In4 N2 P1 Sb1 (P-4m2, #115) by optB88-vdW → cell volume (Z = 1) 181.7 Å³, volume per atom 22.71 Å³
Cu4 Ge2 Zr3 (P-62m, #189) by PBE → cell volume 145.7 Å³, number of atoms in the cell 9
La1 O3 Sb1 (Pnma, #62) by HSE06 → cell volume 312.8 Å³, number of atoms in the cell 20, volume per atom 15.64 Å³
Nb3 Ta1 W2 Zn2 (I4mm, #107) by r²SCAN → cell volume 263.1 Å³, number of formula units Z 2
SnO2 (P6222) by rigid-ion Morse (force field) → cell volume 216.3 Å³, number of atoms in the cell 9
C1 N1 Nb1 W1 (Pmm2, #25) by SevenNet-l3i5 (machine-learned potential) → cell volume 43.22 Å³, number of atoms in the cell 4
orthorhombic CaTiO3 (Pnma) by HSEsol → cell volume (Z = 4) 216.4 Å³, volume per atom 10.82 Å³
As1 S3 Sc4 (I4/mmm, #139) by r²SCAN → cell volume 294.7 Å³, number of atoms in the cell 16, volume per atom 18.42 Å³
Lu1 S1 (P63/mmc, #194) by PET-MAD-S 1.6 (machine-learned potential) → cell volume (Z = 2) 79.57 Å³
Cu3 S1 Se3 Ta1 (R3m, #160) by PBEsol → cell volume (hexagonal axes, 24 atoms) 515.5 Å³
K1 Na1 Se1 (P4/nmm, #129) by r2SCAN+rVV10 → cell volume (Z = 2) 169.7 Å³
C19H15OP (P-1, #2) by r2SCAN+rVV10 → cell volume 709.2 Å³, number of atoms in the cell 72
Li3In3GeTe4Se4 (P-4) by r2SCAN+rVV10 → cell volume 445.7 Å³, number of atoms in the cell 15, volume per atom 29.71 Å³
Al1 Cu1 Pt1 (P-3m1, #164) by r²SCAN → cell volume 81.84 Å³, number of formula units Z 2
HfRhAu2 (Pmmn) by r²SCAN → cell volume (8 atoms) 134.8 Å³
ordered MgSn0.5Ge0.5O3 (C2/m, #12) by rigid-ion Morse (force field) → cell volume 204.4 Å³, number of atoms in the cell 20, volume per atom 10.22 Å³
rock-salt CsCl (Fm-3m) by rSCAN → cell volume (Z = 4) 342.7 Å³
C1 Fe1 Pd3 Tm1 (Pnma, #62) by PBE → cell volume (Z = 4) 360.7 Å³, volume per atom 15.03 Å³
Co1 Ge2 Mn1 Y1 (F222, #22) by r²SCAN → cell volume 337.9 Å³, number of formula units Z 4, volume per atom 16.90 Å³
Mn2Ga3 (Cmmm) by r²SCAN → cell volume 147.2 Å³, number of formula units Z 2, volume per atom 14.72 Å³
Fe1 Sb1 Te1 (P21/c, #14) by r2SCAN+rVV10 → cell volume 241.4 Å³, number of formula units Z 4
PbLuCuSeS2 (Cmcm) by r²SCAN → cell volume (24 atoms) 533.0 Å³
As1 Cu4 Ir1 Pt3 (Amm2, #38) by r²SCAN → cell volume 255.8 Å³, number of formula units Z 2
Ba1 Ga4 Te5 (C2/m, #12) by r2SCAN+rVV10 → cell volume (40 atoms) 1408 Å³
Cr1 Pt3 S8 (C2/m, #12) by rev-vdW-DF2 → cell volume 425.4 Å³, number of atoms in the cell 24
Hf1 Ta1 (Cm, #8) by PBEsol → cell volume (12 atoms) 234.2 Å³
BaCa2Mg (Fm-3m) by LDA+SOC → cell volume 552.5 Å³, number of formula units Z 4, volume per atom 34.53 Å³
Cl2 Hg1 S1 Sb2 Se1 (Cm, #8) by PBEsol → cell volume (14 atoms) 375.9 Å³
O8 Si3 Sn1 (P2/m, #10) by PET-OMAD-S (machine-learned potential) → cell volume 106.4 Å³, number of formula units Z 1
AgInTe2 (I-42m) by PBEsol → cell volume 526.7 Å³, number of formula units Z 4
Cu3TeS3Cl (R3m) by SevenNet-0 (machine-learned potential) → cell volume (hexagonal axes, 24 atoms) 491.5 Å³
Zn4S3Te (R3m) by r2SCAN+SOC → cell volume (hexagonal axes, 24 atoms) 520.3 Å³, volume per atom 21.68 Å³